DFT results

Q: What does DFT (PBEsol) give for LaYScGaC in No. 47 (superlattice period 3 + 3)?
A: The V/N is 22 Å^3/atom.

Task: estimate the DFT (PBEsol) result for Ti5NbC2As2 in Amm2.
Answer: V/N 14 Å^3/atom

Task: estimate the r2SCAN+rVV10 result for K2Na2HgSb2 in R-3m.
Answer: ΔE(VB1–VB2) 0.00 eV

Q: What does r2SCAN meta-GGA give for Ni4IrPd3 in No. 139?
A: The N(E_F) is 0.92 per eV per atom.

Q: What does r2SCAN meta-GGA give for Cu13CrGe3S16 in P-43n?
A: The Cr local moment is 1.09 Bohr magnetons.

Task: estimate the r2SCAN meta-GGA result for HfMoGa2 in No. 62.
Answer: worst-axis ρ_0λ 36.5 ×10⁻¹⁶ Ω m²

Q: What does HSE06 hybrid DFT give for Cs3V4O8(TeO3)2Cl in No. 58?
A: The largest sphere-integrated V moment magnitude is 0.68 Bohr magnetons.

Task: estimate the r2SCAN meta-GGA result for a (20-1)-oriented surface of Mg4Ni6Ge2O12(AsO4) in No. 8.
Answer: surface energy γ 1.1 J/m^2